First-principles data

Formula	Space group	Functional	Result
Na2O7Se2	No. 15	HSE06	unit cell volume 711.0 Å³; number of atoms in the cell 44
AlZn	No. 166	r2SCAN	volume of the conventional unit cell (hexagonal axes) 91.56 Å³; number of atoms in the cell 6